FeAu (P4/nmm) by r²SCAN -> cell volume V (Z = 2) 59.68 Å³